Simulation summary

monoclinic MgAtBr in C2/m, No. 12
functional: r²SCAN+rVV10
in-plane electron effective mass: 0.22 m0
electron DOS effective mass: 0.22 m0
CB effective density of states at room temperature: 2.6e+18 cm^-3
spacing of the two lowest CBs: 0.63 eV
valence-band hole effective mass: 0.76 m0
in-plane hole mass: 0.52 m0

monoclinic Tl₄BiF₇ in C2/m, No. 12
functional: r²SCAN+rVV10
in-plane electron effective mass: 0.55 m0
electron DOS effective mass: 0.64 m0
CB effective density of states at room temperature: 1.3e+19 cm^-3
spacing of the two lowest CBs: 0.43 eV
valence-band hole effective mass: 4.4 m0
in-plane hole mass: 3.9 m0